formula	symmetry	system	expt.	theory	remark	result
Ag2CuIn	I-4m2	-	-	r2SCAN	-	energy above hull 73 meV/atom; cohesive energy 2.98 eV/atom; states at Fermi level 0.27 per eV per atom; unenhanced Sommerfeld coefficient 2.52 mJ/(mol K²); density 9.69 g/cm³
MnIr3	C2/m	-	-	r2SCAN	-	energy above hull 28 meV/atom; cohesive energy 6.38 eV/atom; states at Fermi level 0.68 per eV per atom; unenhanced Sommerfeld coefficient 6.44 mJ/(mol K²); density 18.7 g/cm³; formation energy with spin-orbit coupling -0.229 eV/atom
Mo<sub>6</sub>Fe<sub>3</sub>PtN<sub>2</sub>	P2<sub>1</sub>, #4	-	-	r2SCAN	-	energy above hull 27 meV/atom; cohesive energy 5.49 eV/atom; states at Fermi level 0.54 per eV per atom; unenhanced Sommerfeld coefficient 15.2 mJ/(mol K²); density 10.47 g/cm³; formation energy with spin-orbit coupling -0.233 eV/atom
Mg<sub>3</sub>CuS<sub>3</sub>Se	Cm, #8	-	-	PBEsol+DMFT	-	electronic heat capacity coefficient γ 10.928 mJ/(mol K²)
Ti<sub>2</sub>Cu<sub>3</sub>	P4/nmm, #129	+2.25% shear strain between [100] and [001]	-	PBEsol+DMFT	-	electronic heat capacity coefficient γ 12.295 mJ/(mol K²)
Sr<sub>5</sub>In	Cmmm, #65	-	-	r2SCAN	-	energy above hull 93 meV/atom; cohesive energy 2.03 eV/atom; states at Fermi level 0.49 per eV per atom; unenhanced Sommerfeld coefficient 6.96 mJ/(mol K²); density 3.38 g/cm³
strontium lanthanum manganese oxide SrLaMn2O6	No. 121	-	La0.5Sr0.5MnO3 (alloy, rhombohedral perovskite, R-3c): density = 6.24 g/cm³ (powder XRD Rietveld)	r²SCAN+U	-	energy above hull 0.0 meV/atom; states at Fermi level 0.11 per eV per atom; unenhanced Sommerfeld coefficient 2.7 mJ/(mol K²); density 6.24 g/cm³
Mg<sub>3</sub>Zn<sub>2</sub>	Immm, #71	-	-	r2SCAN	-	energy above hull 39 meV/atom; cohesive energy 1.68 eV/atom; states at Fermi level 0.27 per eV per atom; unenhanced Sommerfeld coefficient 3.20 mJ/(mol K²); density 3.55 g/cm³
EuRh3Ge7	R-3c	-	-	r2SCAN	-	energy above hull 25 meV/atom; cohesive energy 4.64 eV/atom; states at Fermi level 0.41 per eV per atom; unenhanced Sommerfeld coefficient 10.6 mJ/(mol K²); density 8.60 g/cm³
Fe2Ni6Cu	C2/m	-	-	r2SCAN	-	energy above hull 60 meV/atom; cohesive energy 4.63 eV/atom; states at Fermi level 0.69 per eV per atom; unenhanced Sommerfeld coefficient 14.58 mJ/(mol K²); density 8.93 g/cm³
rock-salt BaO	-	-	linear thermal expansion coefficient = 12.8 10⁻⁶/K (NaCl type, mean coefficient on heating, labelled alpha-1000), Grüneisen parameter = 1.555 (rock salt, 280 K), heat capacity = 47.3 J/(mol K) (298.15 K), standard entropy = 70.42 J/(mol K) (298 K)	PBEsol	-	mean linear thermal expansion coefficient at 300 K 15.16 10⁻⁶/K; mean Grüneisen parameter at 300 K 1.882; heat capacity at constant pressure at 300 K 48.28 J/(mol K); entropy at 298.15 K 73.24 J/(mol K)
CoCu<sub>2</sub>AuIn<sub>2</sub>	P-4m2, #115	-	-	PBEsol+DMFT	-	electronic heat capacity coefficient γ 11.058 mJ/(mol K²)
NiGa5 with Pb on 4 of 20 Ga sites	-	-	-	r2SCAN	it fails the test of stability	volume change on forming from the elements -3.81 %; heat of formation -0.0930 eV/atom; energy above competing phases 0.0851 eV/atom
LaFe<sub>2</sub>SiC	Cmcm, #63	-	-	r2SCAN	-	energy above hull 82 meV/atom; cohesive energy 5.40 eV/atom; states at Fermi level 0.39 per eV per atom; unenhanced Sommerfeld coefficient 4.60 mJ/(mol K²); density 6.40 g/cm³
BaZnOTe	P63mc	-	-	r²SCAN+rVV10	-	isochoric heat capacity (50 K) 38.4 J/(mol K); isochoric heat capacity (100 K) 64.8 J/(mol K); isochoric heat capacity (200 K) 84.8 J/(mol K); isochoric heat capacity (298 K) 92.0 J/(mol K); isochoric heat capacity (600 K) 97.6 J/(mol K); isochoric heat capacity (1000 K) 98.8 J/(mol K)
RuTeSe	P2<sub>1</sub>3, #198	-	-	r²SCAN+rVV10, harmonic, at constant volume	-	harmonic heat capacity at 298 K by r2SCAN 69.6 J/(mol K)